DFT results

r2SCAN+rVV10 predicts that CsErSiS$_{4}$ in #19 (at 600 K) has a median heat-carrier speed in the most thermally conductive direction of 1.2 km s⁻¹ and a median relaxation time of heat-carrying phonons along the highest-κ direction of 3.3 ps.
HSE06 hybrid DFT predicts that CsAgZnSe$_{2}$ in #67 has a computed bandgap energy of 2.84 eV.
r2SCAN meta-GGA predicts that LaPt3As in P4/nmm has a reflectance at 450 nm of 54 %, a reflectance at 550 nm of 47 %, a reflectance at 633 nm of 50 % and a reflectance at 650 nm of 49 %.
r2SCAN+rVV10 predicts that LiAu$_{2}$Br$_{5}$ in #1 has a computed minimum vertical gap between the valence and conduction bands of 0.79 eV and a computed band gap in the presence of spin-orbit coupling of 0.75 eV.
PET-OMAD-S (machine-learned potential) predicts that Ga$_{5}$N$_{2}$P$_{3}$ in #44 has a lowest optical-branch frequency at the BZ center (negative for an imaginary mode) of 77.07 cm-1.
r2SCAN with spin–orbit coupling gives CuZn2AlTe4 in I-42m an intrinsic Seebeck coefficient along the a axis at 900 K of -465 μV/K and a c-axis Seebeck coefficient α$_{c}$ (undoped, T = 900 K) of -361 μV/K.
r2SCAN meta-GGA gives Sr$_{2}$CuIn$_{3}$ in #69 a width of the photon-energy range with hyperbolic dispersion of 0.00 eV and a mean imaginary part of the interband dielectric function from 800 to 2500 nm of 26.
PBEsol+DMFT at 600 K gives YCu$_{3}$Cr$_{4}$O$_{12}$ in #204 (double counting: following, bands: pbesol, kelvin: 600) a proportion of states on the magnetic ions at the poorer edge of the DMFT band gap, defined as 0 if the gap is absent or set by a broad band of 0.00 %.